Calculated properties

Crystal	Space group	Functional	Hole eff. mass (ab plane) [m_e]	Hole mass parallel to the c-axis [m_e]
BaSeO3	R3c	r2SCAN	1.3	0.97